DFT results

Zr2N2Te (space group P-3m1) by GGA-PBE => net moment 0.00 μB per formula unit
Nb(BO3)(TeO3) (space group P3) by r²SCAN+rVV10 => total magnetic moment per formula unit 0.00 μB
trigonal MnHgSeTe (space group P3m1) by GGA-PBEsol (remark: not the ground state) => total magnetic moment per formula unit 4.92 μB
SiB4O8 (space group I-42m) by r²SCAN => total spin moment per formula unit 0.00 μB
orthorhombic Fe2GaV3O12 (space group Cmcm) by r²SCAN+U => net moment per formula unit 0.00 μB
NbPt3 (space group P21/m) by r²SCAN => total spin moment 0.00 μB/formula unit
W2Rh3Co3 (space group Amm2) by TPSS (remark: other calculations of this phase find no net moment) => total magnetic moment per formula unit 1.90 μB
monoclinic Na2MnCl5 (space group C2/m) by r²SCAN+U => total magnetic moment per formula unit 0.00 μB
LaY7O12 (space group C2/c) by r²SCAN => net magnetic moment 0.00 μB/formula unit
KSr2Ir6Ge2Si2As2 (space group I4/mmm) by r²SCAN => magnetic moment 0.00 μB per formula unit
cubic Zr4Ru3Si (space group Im-3m) by r²SCAN => net magnetic moment 0.00 μB per formula unit
beta-Mn2V2O7 (space group C2/m) by r²SCAN+SOC => net moment 10.00 μB/formula unit
monoclinic GdGa3O6 (space group C2/m) by GGA-PBEsol (remark: another spin order may be lower) => total magnetic moment 7.0 μB per formula unit
trigonal Co6NiGe4 (space group P3m1) by optB86b-vdW (remark: another spin order may be lower) => net magnetic moment 3.03 μB/formula unit
triclinic Li3V(SO4)3 (space group P-1) by r²SCAN (remark: the magnetic order is undecided) => total magnetic moment 2.00 μB per formula unit
monoclinic V2CoRhGe2 (space group Pm) by r²SCAN => magnetic moment 0.00 μB per formula unit
Nd2CuO4-type La2PdO4 by HSE => total magnetic moment 0.00 μB per formula unit
cubic RuCo (space group Pm-3m) by vdW-DF-cx (remark: another spin order may be lower) => net magnetic moment per formula unit 1.55 μB
Mn2PtNi5 (space group Cmmm) by GGA-PBE (remark: another spin order may be lower) => magnetic moment 9.31 μB per formula unit
orthorhombic Zn2AlTaN4 (space group Pna2_1) by HSE => magnetic moment 0.00 μB/formula unit
orthorhombic NdTiTe3 (space group Pnma) by r²SCAN+rVV10 (remark: 4f moments left out; the magnetic order is undecided) => magnetic moment 0.98 μB/formula unit
tetragonal MnCo2Tl3 (space group P4/mmm) by rVV10 (remark: another spin order may be lower) => magnetic moment 5.30 μB/formula unit
monoclinic TeO2 (space group P2) by GGA-PBEsol => magnetic moment 0.00 μB/formula unit
Ta4V2FeRu (space group P4/mmm) by GGA-PBEsol => magnetic moment per formula unit 0.26 μB
triclinic Cd2Mn2SSe3 (space group P1) by HSE => net magnetic moment per formula unit 0.00 μB
tetragonal ScTi2Co3 (space group P4/mmm) by r²SCAN => magnetic moment 2.0 μB/formula unit
tetragonal ZrMn2Cu3 (space group P4/mmm) by GGA-PBEsol => net magnetic moment 0.00 μB per formula unit
triclinic Ag5UCl12 (space group P-1) by r²SCAN+rVV10 => total spin moment 3.00 μB per formula unit
cubic Cs2HfF6 (space group Fm-3m) by r²SCAN => total spin moment 0.00 μB per formula unit
zircon ScVO4 by HSE => total magnetic moment 0.00 μB/formula unit
monoclinic BaTiOF4 (space group C2/c) by r²SCANh => magnetic moment 0.00 μB/formula unit
hexagonal Mg2Co (space group P6_222) by r²SCAN (remark: another spin order may be lower) => net moment 1.09 μB per formula unit